First-principles data

Within PET-OMAD-S (machine-learned potential), NbSi3C2Ge2 (Cm) is found to have a volume of the unit cell of 228.0 Å³ and a number of atoms in the cell of 16. Within DFT (PBEsol), intermetallic La₃Pt₂Au₃Bi (P6̄2m, hexagonal) is found to have a volume of the unit cell (Z = 1) of 211.0 Å³. HfSSe (P3m1, trigonal) was studied in PBE+D3(BJ) (remark: doubtful), where its volume of the unit cell equals 68.88 Å³, its number of atoms in the cell equals 3 and its volume per atom equals 22.96 Å³. intermetallic TiMnPt₂ (P4/mmm, tetragonal) was studied in r2SCAN meta-GGA, where its volume of the unit cell equals 59.24 Å³ and its number of atoms in the cell equals 4. Within r2SCAN+U, CuAl₂O₄ (copper aluminum oxide) (P4₂/mcm, tetragonal) is found to have a volume of the unit cell of 163.2 Å³, a number of atoms in the cell of 14 and a volume per atom of 11.66 Å³. InGa₃Al₃P₇ (indium gallium aluminum phosphide) (R3m, rhombohedral) was studied in r2SCAN meta-GGA, where its volume of the unit cell (hexagonal axes, 42 atoms) equals 887.6 Å³. Within DFT-LDA, Al₂PAs (P3m1, trigonal) is found to have a volume of the unit cell (4 atoms) of 84.55 Å³. RhZr2N2 (I4/mmm) was studied in DFT (PBEsol), where its volume of the unit cell equals 123.6 Å³, its number of formula units Z equals 2 and its volume per atom equals 12.36 Å³. Within r2SCAN meta-GGA, intermetallic WCrPt₂ (Pmm2, orthorhombic) is found to have a volume of the unit cell of 59.76 Å³, a number of atoms in the cell of 4 and a volume per atom of 14.94 Å³. Within r2SCAN+rVV10, Tl3CaHgTa3O14 (R-3m) is found to have a volume of the unit cell (hexagonal axes) of 866.6 Å³ and a number of formula units Z of 3. Within MACE-MPA-0+D3(BJ) (machine-learned potential), ZrGeSi₄O₁₂ (C222, orthorhombic) is found to have a volume of the unit cell of 570.9 Å³ and a number of atoms in the cell of 36. Na2SnCl4F2 (C2/m) was studied in DFT (PBEsol), where its volume of the unit cell equals 384.4 Å³ and its number of formula units Z equals 2.